Simulation summary

With r2SCAN meta-GGA, we obtain for Sc₈PSe₄S₃ in R3̄m, no. 166 a volume-normalized absorption cross section of a small nanosphere in water (400–700 nm) of 30 μm²/μm³ and a volume-normalized absorption cross section of a small nanosphere in water (700–1350 nm) of 9.5 μm²/μm³.

Calculations on Sc2Pd9Cu in P4/mmm with r2SCAN meta-GGA yield a volume-normalized absorption cross section of a small nanosphere in water (400–700 nm) of 12 μm²/μm³ and a volume-normalized absorption cross section of a small nanosphere in water (700–1350 nm) of 6.5 μm²/μm³.

With r2SCAN meta-GGA, we obtain for La2Ir3Ge in R-3m a volume-normalized absorption cross section of a small nanosphere in water (400–700 nm) of 14 μm²/μm³ and a volume-normalized absorption cross section of a small nanosphere in water (700–1350 nm) of 4.3 μm²/μm³.

Calculations on ZrPd₂Au₂ in C2/m, no. 12 with r2SCAN meta-GGA yield a volume-normalized absorption cross section of a small nanosphere in water (400–700 nm) of 11 μm²/μm³ and a volume-normalized absorption cross section of a small nanosphere in water (700–1350 nm) of 5.8 μm²/μm³.

Calculations on La₃Ag₄Al₂ in C2/m, no. 12 with r2SCAN meta-GGA yield a volume-normalized absorption cross section of a small nanosphere in water (400–700 nm) of 27 μm²/μm³ and a volume-normalized absorption cross section of a small nanosphere in water (700–1350 nm) of 5.5 μm²/μm³.

Calculations on LaCuGa in Pnma, no. 62 with r2SCAN meta-GGA yield a volume-normalized absorption cross section of a small nanosphere in water (400–700 nm) of 16 μm²/μm³ and a volume-normalized absorption cross section of a small nanosphere in water (700–1350 nm) of 5.4 μm²/μm³.

With r2SCAN meta-GGA, we obtain for WMnIr₂ in P4/mmm, no. 123 a volume-normalized absorption cross section of a small nanosphere in water (400–700 nm) of 6.8 μm²/μm³ and a volume-normalized absorption cross section of a small nanosphere in water (700–1350 nm) of 3.5 μm²/μm³.

With r2SCAN meta-GGA, we obtain for TaNbCrMn in F4̄3m, no. 216 a volume-normalized absorption cross section of a small nanosphere in water (400–700 nm) of 7.9 μm²/μm³ and a volume-normalized absorption cross section of a small nanosphere in water (700–1350 nm) of 4.8 μm²/μm³.

Calculations on MoCoGa in I4mm with r2SCAN meta-GGA yield a volume-normalized absorption cross section of a small nanosphere in water (400–700 nm) of 9.0 μm²/μm³ and a volume-normalized absorption cross section of a small nanosphere in water (700–1350 nm) of 3.2 μm²/μm³.

With r2SCAN meta-GGA, we obtain for LaYIn in I4mm, no. 107 a volume-normalized absorption cross section of a small nanosphere in water (400–700 nm) of 17 μm²/μm³ and a volume-normalized absorption cross section of a small nanosphere in water (700–1350 nm) of 5.0 μm²/μm³.

With r2SCAN meta-GGA, we obtain for SmRhBi in Pnma a volume-normalized absorption cross section of a small nanosphere in water (400–700 nm) of 13 μm²/μm³ and a volume-normalized absorption cross section of a small nanosphere in water (700–1350 nm) of 7.2 μm²/μm³.

With r2SCAN meta-GGA, we obtain for Ni₄Pd in Immm, no. 71 a volume-normalized absorption cross section of a small nanosphere in water (400–700 nm) of 14 μm²/μm³ and a volume-normalized absorption cross section of a small nanosphere in water (700–1350 nm) of 3.1 μm²/μm³.

With r2SCAN meta-GGA, we obtain for Ti2Rh3Pt3 in Pmmm a volume-normalized absorption cross section of a small nanosphere in water (400–700 nm) of 6.2 μm²/μm³ and a volume-normalized absorption cross section of a small nanosphere in water (700–1350 nm) of 2.4 μm²/μm³.

Calculations on La₂Cu₄Ge₃Si in P4̄m2, no. 115 with r2SCAN meta-GGA yield a volume-normalized absorption cross section of a small nanosphere in water (400–700 nm) of 15 μm²/μm³ and a volume-normalized absorption cross section of a small nanosphere in water (700–1350 nm) of 7.6 μm²/μm³.

With r²SCAN+U, we obtain for Ba2FeInO6 in P4/mmm a volume-normalized absorption cross section of a small nanosphere in water (400–700 nm) of 18 μm²/μm³ and a volume-normalized absorption cross section of a small nanosphere in water (700–1350 nm) of 18 μm²/μm³.

Calculations on Ba2GeSi in Amm2 with r2SCAN meta-GGA yield a volume-normalized absorption cross section of a small nanosphere in water (400–700 nm) of 12 μm²/μm³ and a volume-normalized absorption cross section of a small nanosphere in water (700–1350 nm) of 4.9 μm²/μm³.

Calculations on VMo₂ in C2/m, no. 12 with r2SCAN meta-GGA yield a volume-normalized absorption cross section of a small nanosphere in water (400–700 nm) of 9.9 μm²/μm³ and a volume-normalized absorption cross section of a small nanosphere in water (700–1350 nm) of 3.7 μm²/μm³.

With r2SCAN meta-GGA, we obtain for CaYIn in P3m1, no. 156 a volume-normalized absorption cross section of a small nanosphere in water (400–700 nm) of 22 μm²/μm³ and a volume-normalized absorption cross section of a small nanosphere in water (700–1350 nm) of 5.7 μm²/μm³.

Calculations on PdAg₅Au₄ in P4/mmm, no. 123 with r2SCAN meta-GGA yield a volume-normalized absorption cross section of a small nanosphere in water (400–700 nm) of 33 μm²/μm³ and a volume-normalized absorption cross section of a small nanosphere in water (700–1350 nm) of 2.0 μm²/μm³.

Calculations on La₁₂Ir₆In in Im3̄, no. 204 with r2SCAN meta-GGA yield a volume-normalized absorption cross section of a small nanosphere in water (400–700 nm) of 18 μm²/μm³ and a volume-normalized absorption cross section of a small nanosphere in water (700–1350 nm) of 4.7 μm²/μm³.

Calculations on Ba₃Pd₄Sb₄ in Pmmm, no. 47 with r²SCAN+rVV10 yield a volume-normalized absorption cross section of a small nanosphere in water (400–700 nm) of 17 μm²/μm³ and a volume-normalized absorption cross section of a small nanosphere in water (700–1350 nm) of 8.5 μm²/μm³.

Calculations on TaFeRuIr in Pmmm, no. 47 with r2SCAN meta-GGA yield a volume-normalized absorption cross section of a small nanosphere in water (400–700 nm) of 7.7 μm²/μm³ and a volume-normalized absorption cross section of a small nanosphere in water (700–1350 nm) of 4.3 μm²/μm³.

Calculations on Yb₃Sn₅ in Cmcm, no. 63 with r2SCAN meta-GGA yield a volume-normalized absorption cross section of a small nanosphere in water (400–700 nm) of 13 μm²/μm³ and a volume-normalized absorption cross section of a small nanosphere in water (700–1350 nm) of 4.1 μm²/μm³.

Calculations on Ni₆GeAs in P4/mmm, no. 123 with r2SCAN meta-GGA yield a volume-normalized absorption cross section of a small nanosphere in water (400–700 nm) of 18 μm²/μm³ and a volume-normalized absorption cross section of a small nanosphere in water (700–1350 nm) of 2.2 μm²/μm³.